Computed values

According to r2SCAN, NaTlSnF6 (space group P312) has a distance to the next valence band of 1.75 eV. According to r2SCAN+rVV10, orthorhombic BaSbO2At (space group No. 63) has a distance to the next valence band of 0.47 eV.